First-principles data

CsLaCdTe3 [Cmcm] / DFT-r2SCAN / magnetic moment: 0.00 μB/formula unit